DFT results

r2SCAN+rVV10 gives rhombohedral Ce3NpRb3S8 (R-3m, rhombohedral) a me* (∥ ab) of 5.3 m_e.